{"compound": "aluminum niobium tantalum oxide glass (Nb/(Al+Nb+Ta) = 0.25, Ta/(Al+Nb+Ta) = 0.23)", "method": "r2SCAN with HSE06's shift", "remark": "a learned potential made the glass", "calculated Tauc optical gap [eV]": 4.354, "n at 633 nm": 1.940}
{"compound": "Zn₃Cd₃S₅Se", "space_group": "P1", "method": "r²SCAN", "ρ [g cm⁻³]": 4.675, "average nearest-neighbour interatomic distance [Å]": 2.396, "a-axis lattice constant [Å]": 6.947, "b [Å]": 6.975, "c-axis lattice parameter [Å]": 7.639, "⟨d⟩ from the Cd site to its 4 NNs [Å]": 2.558}
{"compound": "Cs2CuScCl6", "space_group": "Fm-3m", "method": "r2SCAN+rVV10", "electric field gradient V_zz at Cs [×10²¹ V/m²]": 0.00, "electric field gradient V_zz at Cu [×10²¹ V/m²]": 0.00, "electric field gradient V_zz at Sc [×10²¹ V/m²]": 0.00, "electric field gradient V_zz at Cl [×10²¹ V/m²]": 8.73, "EFG asymmetry parameter η at the Cl site": 0.00, "abs(C_Q) for Cl [MHz]": 17.2}
{"compound": "Na₂ZnNiF₆", "space_group": "P2₁/c", "method": "r2SCAN+U", "magnetic moment [μ_B/atom]": 0.00}
{"compound": "YTlSSe", "space_group": "P6̄m2", "system": "uniaxial strain ∥ [0001]: -3.6%", "method": "HSE", "V/N [Å³/atom]": 27.2}
{"compound": "cesium calcium orthophosphate", "space_group": "P2₁/m", "method": "r2SCAN shifted to the HSE06 gap", "static refractive index n(0)": 1.62, "high-frequency dielectric constant": 2.61, "n(589 nm)": 1.63, "optical birefringence (λ → ∞)": 0.016, "birefringence at 589 nm": 0.016, "Abbe no.": 68}
{"compound": "BeHgZn₂S₄", "space_group": "I4̄2m", "method": "HSE", "remark": "without LO-TO splitting", "top zone-centre optical mode [cm-1]": 535}
{"compound": "Ru₂NiSn₃", "space_group": "Cmmm", "system": "using the Fe₂NiSn₃ cell parameters", "method": "PET-OMat-S (machine-learned potential)", "bulk elastic modulus [GPa]": 179}
{"compound": "amorphous Si61K30Mg9 oxide", "method": "r2SCAN+rVV10", "remark": "a learned potential made the glass; the cells have voids; this method failed its lab check; its conductivities tend to be low", "k_AF (T = 300 K) [W/mK]": 0.638, "thermal diffusivity D at T = 300 K [mm²/s]": 0.373}
{"compound": "cubic ZnTe(110)/cubic CaO(100) stack, coincidence cell 2", "method": "r2SCAN+rVV10", "work of interfacial separation [J/m^2]": 0.339, "minimum atom–atom distance between film and substrate [Å]": 1.93, "interfacial dipole shift [eV]": 1.21}
{"compound": "SrAlGeF", "space_group": "P4/nmm", "system": "temp. 600 K", "method": "r²SCAN", "remark": "metallic, and in good metals electrons carry most of the heat; the lattice part leaves out scattering by electrons, so may be too high", "lattice contribution to the thermal conductivity parallel to a [W/mK]": 3.8, "b-axis lattice thermal conductivity [W/mK]": 3.8, "lattice thermal conductivity along the c axis [W/mK]": 1.6}
{"compound": "PtCo₇", "space_group": "P6̄m2", "method": "GGA-PBEsol", "V/N [Å³/atom]": 11.1}
{"compound": "C₅H₁₆N₂O₁₀P₂", "space_group": "P1̄", "system": "at 0.5 GPa", "method": "optPBE-vdW", "calculated band gap E_g [eV]": 4.26}
{"compound": "LiMgCdF₆", "space_group": "P4₂nm", "method": "HSE", "calculated energy gap for one spin direction [eV]": 7.95}
{"compound": "Ag₂HgGeS₃Te", "space_group": "Cm", "system": "biaxial ε_∥ = +1.5%, (001) plane", "method": "GGA-PBEsol", "lowest optical phonon frequency at Γ (imaginary shown as negative) [cm-1]": 21.09}
{"compound": "Ba₂MnRhO₆", "space_group": "Fm3̄m", "method": "HSE", "magnitude of the largest Mn magnetic moment within atomic spheres [μB]": 3.23, "magnitude of the largest Rh magnetic moment within atomic spheres [μB]": 1.20, "magnitude of the largest O magnetic moment within atomic spheres [μB]": 0.11}
{"compound": "AgCu₃In₄Te₈", "space_group": "P1", "system": "negative charge carriers (e⁻)", "method": "r2SCAN + SOC", "remark": "The undoped crystal's own electrons and holes change the coefficient by 10 μV/K or more up to 10¹⁸ per cm³ at 600 K and up to 10¹⁸ at 900 K, and the second set's often at heavier doping and lower temperature too. Those values hang on the gap, and on giving electrons and holes the same relaxation time. r2SCAN usually makes a gap too narrow. HSE06 gives these bands a gap of 0.75 eV", "maximum PF/τ at 300 K with a Seebeck coefficient of at least 100 μV/K in magnitude [×10¹⁰ W/(m K² s)]": 0.77, "maximum PF/τ at 600 K with a Seebeck coefficient of at least 100 μV/K in magnitude [×10¹⁰ W/(m K² s)]": 11}
{"compound": "tetragonal TaRu(101)/orthorhombic K₂PtS₂(011) stack", "method": "r2SCAN+rVV10", "minimum atom–atom distance between film and substrate [Å]": 2.58, "interfacial dipole shift [eV]": 2.97}
{"compound": "K₃PmBi₂Se₆", "space_group": "C2/m", "method": "r2SCAN+rVV10", "Se 4p PDOS per atom integrated over occupied states": 4.8, "occupied Se 4p band center relative to the valence band maximum [eV]": -1.44}
{"compound": "LaAu₃In₄", "space_group": "P4/mmm", "method": "PBEsol + SOC", "electron-phonon resistivity at 300 K [micro-ohm cm]": 22.0}
{"compound": "K2Ca(SO4)2·H2O", "space_group": "P21/m", "method": "r2SCAN shifted to the HSE06 gap", "E_onset (direct absorption, α = 1/μm) [eV]": 8.67, "calculated energy difference ΔE (absorption onset minus band gap) [eV]": 1.22, "E_onset (direct absorption, α = 10/μm) [eV]": 9.24, "absorption coefficient at 589 nm from direct transitions [per μm]": 0.00, "photovoltaic efficiency limit of a 0.5 μm film from direct optical transitions [%]": 0.0}
{"compound": "CsTlZn₂Cl₆", "space_group": "C2/c", "method": "r2SCAN+rVV10", "mean Bader charge on cesium atoms [e]": 0.89, "mean Bader charge on thallium atoms [e]": 0.76, "mean Bader charge on zinc atoms [e]": 1.18, "mean Bader charge on chlorine atoms [e]": -0.67}
{"compound": "WRh₆Sn", "space_group": "P4/mmm", "method": "r²SCAN", "bulk elastic modulus [GPa]": 255}
{"compound": "Y₅AlS₄", "space_group": "I4/m", "method": "r²SCAN", "interband imaginary permittivity ε″ at 0.5 eV": 33, "interband imaginary permittivity ε″ at 0.75 eV": 22, "interband imaginary permittivity ε″ at 1 eV": 13, "interband imaginary permittivity ε″ at 1.25 eV": 13, "interband imaginary permittivity ε″ at 1.5 eV": 13, "interband imaginary permittivity ε″ at 2 eV": 9.2}